DFT results

According to r²SCAN, V₂TaC (space group Cmcm) has an Allen-Dynes logarithmic average frequency ω_ln calculated with the r2SCAN functional of 24.4 meV and a r2SCAN-calculated λ × mean-squared phonon energy of 402 meV².